DFT results

Q: What does optB88-vdW give for BaMg5P4 (space group P-3m1)?
A: The cell volume (Z = 1) is 226.2 Å³.

Task: estimate the GGA-PBEsol result for Ce<sub>2</sub>YLuO<sub>6</sub> (space group P3m1).
Answer: volume of the unit cell (Z = 1) 138.3 Å³ and volume per atom 13.83 Å³

Q: What does rev-vdW-DF2 give for GePtS3Se (space group Pm)?
A: The unit cell volume (6 atoms) is 119.8 Å³ and the volume per atom is 19.96 Å³.

Q: What does PET-OMAD-S (machine-learned potential) give for Lu<sub>2</sub>Ni<sub>2</sub>O<sub>7</sub> (space group Fd-3m)?
A: The unit cell volume (Z = 8) is 897.3 Å³.